Calculated properties

Within r2SCAN, beta-tin(II) tetraborate is found to have a powder d of 1.81 pm/V, a largest d with pump and harmonic polarised alike of 2.20 pm/V and a Miller ratio of 0.087 pm/V. Within r2SCAN, BiGaO6Te in P312, No. 149 is found to have a powder d of 0.77 pm/V, a largest d with pump and harmonic polarised alike of 1.12 pm/V and a Miller ratio of 0.016 pm/V. Within r2SCAN, defect chalcopyrite zinc indium telluride is found to have a powder d of 79.3 pm/V, a largest d with pump and harmonic polarised alike of 108 pm/V and a Miller ratio of 0.171 pm/V. Within r2SCAN, C3Ca3Se in P-6m2, No. 187 is found to have a powder d of 4.45 pm/V, a largest d with pump and harmonic polarised alike of 6.45 pm/V and a Miller ratio of 0.060 pm/V. Se3TeZn4 in P-43m, No. 215 was studied in r2SCAN, where its powder d equals 23.2 pm/V, its largest d with pump and harmonic polarised alike equals 31.6 pm/V, its refractive index equals 2.609 and its Miller ratio equals 0.118 pm/V. magnesium mercury sulfide (MgHgS2) in R3m, No. 160 was studied in r2SCAN, where its powder d equals 21.9 pm/V, its largest d with pump and harmonic polarised alike equals 29.6 pm/V and its Miller ratio equals 0.195 pm/V. Within r2SCAN, calcium bismuth oxide (CaBiO3) in R3, No. 146 is found to have a powder d of 10.5 pm/V, a largest d with pump and harmonic polarised alike of 21.2 pm/V and a Miller ratio of 0.082 pm/V. Within r2SCAN, BO4V in I-4, No. 82 is found to have a powder d of 6.73 pm/V, a largest d with pump and harmonic polarised alike of 9.20 pm/V and a Miller ratio of 0.472 pm/V. magnesium zinc oxide (MgZn2O3) in Imm2, No. 44 was studied in r2SCAN, where its powder d equals 4.58 pm/V, its largest d with pump and harmonic polarised alike equals 6.58 pm/V and its Miller ratio equals 0.234 pm/V. Al2AsP in P-4m2, No. 115 was studied in r2SCAN, where its powder d equals 17.3 pm/V, its largest d with pump and harmonic polarised alike equals 23.7 pm/V and its Miller ratio equals 0.056 pm/V. Within r2SCAN, CdMgSeTe in R3m, No. 160 is found to have a powder d of 15.4 pm/V, a largest d with pump and harmonic polarised alike of 26.9 pm/V and a Miller ratio of 0.144 pm/V. Cd2Zn2Te3Se in C2 was studied in r2SCAN, where its powder d equals 44.0 pm/V, its largest d with pump and harmonic polarised alike equals 63.1 pm/V and its Miller ratio equals 0.163 pm/V. Within r2SCAN, matteuccite (NaHSO4·H2O) is found to have a powder d of 0.33 pm/V, a largest d with pump and harmonic polarised alike of 0.43 pm/V and a Miller ratio of 0.219 pm/V. Within r2SCAN, zinc-blende BeSe in F-43m is found to have a powder d of 2.95 pm/V, a largest d with pump and harmonic polarised alike of 4.03 pm/V, a refractive index of 2.36 and a Miller ratio of 0.031 pm/V. sulvanite copper niobium selenide was studied in r2SCAN, where its powder d equals 9.36 pm/V, its largest d with pump and harmonic polarised alike equals 12.8 pm/V, its refractive index equals 2.635 and its Miller ratio equals 0.045 pm/V. AsMgSbSr2 in Cmc2_1, No. 36 was studied in r2SCAN, where its powder d equals 4.63 pm/V, its largest d with pump and harmonic polarised alike equals 8.03 pm/V and its Miller ratio equals 0.014 pm/V.